Calculated properties

We ran PBE+U on O3-NaCoO2 (space group R-3m) and found that its unit cell volume (hexagonal axes) is 116.9 Å³ and its number of atoms in the cell is 12.

When Al2TeSe (space group P-6m2) is calculated with optPBE-vdW, the cell volume V is 234.7 Å³ and the number of atoms in the cell is 8.